DFT results

| Crystal | Symmetry | Method | Remark | Result |
|---|---|---|---|---|
| Ga$_{2}$SnTe$_{4}$ | I4 | r2SCAN+rVV10 | - | unit cell volume 440.3 Å³; number of formula units Z 2 |
| galena (lead sulfide) | - | r2SCAN | - | unit cell volume 213.2 Å³; number of formula units Z 4 |
| InGa$_{4}$Sb$_{5}$ | Imm2 | PET-MAD-S 1.6+D3(BJ) (machine-learned potential) | - | unit cell volume 590.9 Å³; number of formula units Z 2 |
| CsKCuBrCl$_{6}$ | I$\bar{4}$m2 | HSE06 | doubtful: the cell may not be fully relaxed | unit cell volume 620.3 Å³; number of atoms in the cell 20 |
| NbC (niobium carbide) | P6$_{3}$/mmc | BLYP | - | unit cell volume (Z = 2) 54.97 Å³ |
| ScBC | Cmcm | r2SCAN+rVV10 | - | unit cell volume 128.8 Å³; number of formula units Z 4 |
| ZnBe$_{3}$Te$_{4}$ | P$\bar{4}$3m | r2SCAN | - | unit cell volume (Z = 1) 193.0 Å³; volume per atom 24.13 Å³ |
| α-lithium aluminate | - | RPBE | - | unit cell volume (hexagonal axes) 102.3 Å³; number of formula units Z 3 |
| CdZn4O5 | I-4 | PBEsol | - | unit cell volume (20 atoms) 252.1 Å³; volume per atom 12.61 Å³ |
| CaCdSe$_{2}$ | P$\bar{4}$m2 | r2SCAN+rVV10 | - | unit cell volume (Z = 1) 126.1 Å³ |
| CdMg$_{5}$ | P$\bar{6}$2m | PBEsol | - | unit cell volume (6 atoms) 129.7 Å³ |
| Ta$_{3}$Mn$_{3}$Ir$_{3}$Al$_{2}$Tl | Imm2 | r2SCAN | - | unit cell volume 351.5 Å³; number of formula units Z 2 |